Computed values

GGA-PBEsol gives chalcopyrite silver selenogallate a cell volume of 388.6 Å³ and a number of atoms in the cell of 16.
r²SCAN+rVV10 predicts that MnAl$_{3}$ (space group #139) has a unit-cell volume (Z = 2) of 114.2 Å³.
BEEF-vdW predicts that CsKRbIrH$_{6}$ (space group #216) has a cell volume (Z = 4) of 703.3 Å³.
GGA-PBEsol gives Ga2InBAs4 (space group Pm) a volume of the unit cell of 171.7 Å³ and a number of formula units Z of 1.